First-principles data

Compound, Symmetry, Method, Result, observed
Ni3(SeO3)3·H2O, "P-1, no. 2", r²SCAN+U shifted to the HSE06 gap, refractive index at long wavelengths 1.86; electronic permittivity 3.45; refractive index at 589 nm 1.89; birefringence at long wavelengths 0.061; birefringence at 589 nm 0.065; Abbe number 34, -
ReAlSi, "P4/nmm, no. 129", r²SCAN shifted to the HSE06 gap, refractive index at long wavelengths 3.95; electronic permittivity 15.6; refractive index at 589 nm 4.41; birefringence at long wavelengths 0.237; birefringence at 589 nm 0.561; onset of direct absorption at 1 per μm 1.66 eV, -
CaZn2Ti8O19, P1, r²SCAN shifted to the HSE06 gap, refractive index at long wavelengths 2.24; electronic permittivity 5.03; refractive index at 589 nm 2.32; birefringence at long wavelengths 0.055; birefringence at 589 nm 0.058; Abbe number 22, -
Ce(SeO3)2, "P21/c, no. 14", r²SCAN shifted to the HSE06 gap, refractive index at long wavelengths 2.13; electronic permittivity 4.53; refractive index at 589 nm 2.30; birefringence at long wavelengths 0.086; birefringence at 589 nm 0.107; onset of direct absorption at 1 per μm 2.71 eV, -
Ag3(AsO4)2, "P21/c, no. 14", r²SCAN shifted to the HSE06 gap, refractive index at long wavelengths 2.56; electronic permittivity 6.57; refractive index at 589 nm 3.65; birefringence at long wavelengths 0.400; birefringence at 589 nm 0.596; onset of direct absorption at 1 per μm 1.82 eV, -
NiGeS, Pca21, r²SCAN shifted to the HSE06 gap, refractive index at long wavelengths 4.79; electronic permittivity 22.9; refractive index at 589 nm 5.63; birefringence at long wavelengths 0.030; birefringence at 589 nm 0.777; onset of direct absorption at 1 per μm 0.88 eV, -
Li3CrO4, Pc, r²SCAN+U shifted to the HSE06 gap, refractive index at long wavelengths 1.87; electronic permittivity 3.51; refractive index at 589 nm 1.95; birefringence at long wavelengths 0.014; birefringence at 589 nm 0.027; onset of direct absorption at 1 per μm 2.52 eV, -
α-NaAlO2, -, r²SCAN shifted to the HSE06 gap, refractive index at long wavelengths 1.64; electronic permittivity 2.69; refractive index at 589 nm 1.65; birefringence at long wavelengths 0.016; birefringence at 589 nm 0.016; Abbe number 74, NaAlO2 (Pna21): refractive index = 1.566 (at 589 nm)
C8H7CuO2S, "Pc, no. 7", r²SCAN+rVV10 shifted to the HSE06 gap, refractive index at long wavelengths 1.96; electronic permittivity 3.83; refractive index at 589 nm 2.06; birefringence at long wavelengths 0.400; birefringence at 589 nm 0.512; onset of direct absorption at 1 per μm 2.62 eV, -
PbP2O6, P21/c, r²SCAN shifted to the HSE06 gap + spin-orbit coupling, refractive index at long wavelengths 1.75; electronic permittivity 3.06; refractive index at 589 nm 1.78; birefringence at long wavelengths 0.007; birefringence at 589 nm 0.008; Abbe number 41, PbP2O6 (amorphous): refractive index = 1.772 (at 546.1 nm)
MnPaP2N6, "C2/c, no. 15", r²SCAN shifted to the HSE06 gap, refractive index at long wavelengths 2.54; electronic permittivity 6.47; refractive index at 589 nm 2.72; birefringence at long wavelengths 0.310; birefringence at 589 nm 0.349; onset of direct absorption at 1 per μm 2.35 eV, -
Cs3KOs2O8, P-3m1, r²SCAN shifted to the HSE06 gap, refractive index at long wavelengths 1.82; electronic permittivity 3.31; refractive index at 589 nm 1.89; birefringence at long wavelengths 0.056; birefringence at 589 nm 0.057; onset of direct absorption at 1 per μm 2.55 eV, -
U2(PO4)3, "Cc, no. 9", r²SCAN+U shifted to the HSE06 gap, refractive index at long wavelengths 1.70; electronic permittivity 2.87; refractive index at 589 nm 1.66; birefringence at long wavelengths 0.009; birefringence at 589 nm 0.080; onset of direct absorption at 1 per μm 1.97 eV, -
CaEu(OH)2Br2, "P3m1, no. 156", r²SCAN shifted to the HSE06 gap, refractive index at long wavelengths 1.78; electronic permittivity 3.17; refractive index at 589 nm 1.83; birefringence at long wavelengths 0.016; birefringence at 589 nm 0.037; Abbe number 17, -
K2SrCeF8, "I-4m2, no. 119", r²SCAN shifted to the HSE06 gap, refractive index at long wavelengths 1.52; electronic permittivity 2.32; refractive index at 589 nm 1.54; birefringence at long wavelengths 0.005; birefringence at 589 nm 0.006; Abbe number 36, -
SrLuAgS3, "C2/m, no. 12", r²SCAN shifted to the HSE06 gap, refractive index at long wavelengths 2.42; electronic permittivity 5.85; refractive index at 589 nm 2.57; birefringence at long wavelengths 0.031; birefringence at 589 nm 0.068; onset of direct absorption at 1 per μm 2.69 eV, -
MnOF, "P41212, no. 92", r²SCAN+U shifted to the HSE06 gap, refractive index at long wavelengths 2.16; electronic permittivity 4.68; refractive index at 589 nm 2.42; birefringence at long wavelengths 0.091; birefringence at 589 nm 0.057; onset of direct absorption at 1 per μm 2.34 eV, -
CaGe(PO4)2, C2/m, r²SCAN shifted to the HSE06 gap, refractive index at long wavelengths 1.67; electronic permittivity 2.79; refractive index at 589 nm 1.68; birefringence at long wavelengths 0.037; birefringence at 589 nm 0.038; Abbe number 74, -
PbNiTeO6, "P-31c, no. 163", r²SCAN+U shifted to the HSE06 gap, refractive index at long wavelengths 2.10; electronic permittivity 4.42; refractive index at 589 nm 2.18; birefringence at long wavelengths 0.102; birefringence at 589 nm 0.085; onset of direct absorption at 1 per μm 2.74 eV, -
Fr2PuBr6, "Fm-3m, no. 225", r²SCAN+rVV10 shifted to the HSE06 gap, refractive index at long wavelengths 1.86; electronic permittivity 3.47; refractive index at 589 nm 1.93; onset of direct absorption at 1 per μm 2.69 eV; calculated onset above band gap 0.31 eV; onset of direct absorption at 10 per μm 3.55 eV, -
Na3NpPu3S8, "R-3m, no. 166", r²SCAN+rVV10 shifted to the HSE06 gap, refractive index at long wavelengths 2.31; electronic permittivity 5.34; refractive index at 589 nm 2.55; birefringence at long wavelengths 0.320; birefringence at 589 nm 0.555; onset of direct absorption at 1 per μm 2.21 eV, -
Na2CaTeS4, "Imma, no. 74", r²SCAN shifted to the HSE06 gap, refractive index at long wavelengths 2.82; electronic permittivity 7.96; refractive index at 589 nm 3.36; birefringence at long wavelengths 0.255; birefringence at 589 nm 0.542; onset of direct absorption at 1 per μm 1.87 eV, -
Rb2Tl2PbBr6, "C2/m, no. 12", r²SCAN shifted to the HSE06 gap + spin-orbit coupling, refractive index at long wavelengths 1.99; electronic permittivity 3.95; refractive index at 589 nm 2.10; birefringence at long wavelengths 0.056; birefringence at 589 nm 0.093; Abbe number 11, -
RbNa2BiCl6, R3, r²SCAN+rVV10 shifted to the HSE06 gap, refractive index at long wavelengths 1.78; electronic permittivity 3.16; refractive index at 589 nm 1.82; birefringence at long wavelengths 0.010; birefringence at 589 nm 0.012; Abbe number 24, -
CeInSe2, "R-3m, no. 166", r²SCAN+rVV10 shifted to the HSE06 gap, refractive index at long wavelengths 2.76; electronic permittivity 7.60; refractive index at 589 nm 3.06; birefringence at long wavelengths 0.048; birefringence at 589 nm 0.084; onset of direct absorption at 1 per μm 1.74 eV, -
MgTe2F10, "Ibam, no. 72", r²SCAN+rVV10 shifted to the HSE06 gap, refractive index at long wavelengths 1.60; electronic permittivity 2.57; refractive index at 589 nm 1.62; birefringence at long wavelengths 0.053; birefringence at 589 nm 0.058; Abbe number 49, -
Cs3BiBr6, P42/m, r²SCAN shifted to the HSE06 gap + spin-orbit coupling, refractive index at long wavelengths 1.96; electronic permittivity 3.82; refractive index at 589 nm 2.06; birefringence at long wavelengths 0.012; birefringence at 589 nm 0.012; Abbe number 11, -
Ag2TiSiO5, "P4/nmm, no. 129", r²SCAN shifted to the HSE06 gap, refractive index at long wavelengths 1.99; electronic permittivity 3.96; refractive index at 589 nm 2.04; birefringence at long wavelengths 0.127; birefringence at 589 nm 0.138; Abbe number 27, -
CsAuThTe3, Cmcm, r²SCAN+rVV10 shifted to the HSE06 gap, refractive index at long wavelengths 2.79; electronic permittivity 7.78; refractive index at 589 nm 3.30; birefringence at long wavelengths 0.266; birefringence at 589 nm 0.347; onset of direct absorption at 1 per μm 2.10 eV, -
MgMn4Si8O22, "P1, no. 1", r²SCAN+U shifted to the HSE06 gap, refractive index at long wavelengths 1.72; electronic permittivity 2.96; refractive index at 589 nm 1.96; birefringence at long wavelengths 0.180; birefringence at 589 nm 0.691; onset of direct absorption at 1 per μm 2.17 eV, -
Ba3Sb2O6, C2/m, r²SCAN shifted to the HSE06 gap, refractive index at long wavelengths 2.17; electronic permittivity 4.69; refractive index at 589 nm 2.35; birefringence at long wavelengths 0.096; birefringence at 589 nm 0.296; onset of direct absorption at 1 per μm 2.10 eV, -
PtC4O2N2H10Cl2, "P-1, no. 2", r²SCAN+rVV10 shifted to the HSE06 gap, refractive index at long wavelengths 1.79; electronic permittivity 3.22; refractive index at 589 nm 1.83; birefringence at long wavelengths 0.190; birefringence at 589 nm 0.214; Abbe number 31, -